DFT results

At the r2SCAN+U level, Ba3MnNb2O9 (space group P-3m1) shows a shear modulus G of 77.4 GPa, a modulus of elasticity of 197 GPa, a Poisson coefficient of 0.27, a density ρ of 6.27 g/cm³, an incompressibility K of 143 GPa and an AU of 0.09. Experiment gives Ba3MnNb2O9 (P-3m1) a density of 6.337 g/cm³ (perovskite, theoretical density from lattice constants).

According to r2SCAN+rVV10, SrSe2 (space group I4/mcm) (calculated at 300 K) has an a-axis lattice thermal conductivity of 3.5 W/m·K, a phonon thermal conductivity along b of 3.5 W/m·K and a lattice thermal conductivity along the c axis of 2.9 W/m·K.